DFT results

PaCF [R-3m]
functional: r²SCAN
calculated electronic band gap: 0.79 eV